{"compound": "ScZr2Pt2", "space_group": "P4/mbm", "method": "r²SCAN", "remark": "metallic, and in good metals electrons carry most of the heat", "bulk modulus divided by modulus of rigidity": 3.40, "longitudinal wave speed c_L [km s⁻¹]": 4.49, "transverse speed of sound [km s⁻¹]": 2.06, "Debye-averaged speed of sound [km s⁻¹]": 2.32, "T_D [K]": 255, "κ_min [W/m-K]": 0.65}